| crystal | space group | functional | remark | formation energy [eV/atom] |
|---|---|---|---|---|
| C<sub>12</sub>H<sub>18</sub>Cd<sub>2</sub>Cl<sub>4</sub>N<sub>6</sub>Se<sub>2</sub> | P-1 | vdW-DF3-opt2 | doubtful: it includes the strain energy of another functional's geometry | -0.23 |
| Ta2IrAl3 | P63/mmc | DFT-r2SCAN | - | -0.65 |
| Mo<sub>3</sub>PtS<sub>4</sub>Te<sub>4</sub> | P2/m | rev-vdW-DF2 | - | -0.31 |
| V<sub>5</sub>RhIr<sub>4</sub> | P4/mmm | DFT-r2SCAN | - | -0.53 |
| ordered Mg<sub>0.2</sub>Hg<sub>0.8</sub>Te | I-4 | DFT-r2SCAN | - | -0.36 |
| BaGaC3 | P6/mmm | DFT-r2SCAN | - | -0.30 |
| Ca<sub>2</sub>CuPdN<sub>2</sub> | Pmmm | DFT-r2SCAN | - | -0.64 |
| Ba2SrBiO5 | Cmc21 | DFT-r2SCAN | - | -2.31 |
| half-Heusler ZrPtPb | - | DFT-HSE06 | - | -0.96 |
| Ba<sub>3</sub>Ag<sub>2</sub>In<sub>3</sub> | Cmcm | DFT-r2SCAN | - | -0.43 |
| Lu<sub>3</sub>ScSe<sub>3</sub>O<sub>4</sub> | Amm2 | DFT-r2SCAN | - | -3.01 |
| ordered NaBeAs<sub>0.75</sub>P<sub>0.25</sub> | I4mm | r²SCAN-L | - | -0.49 |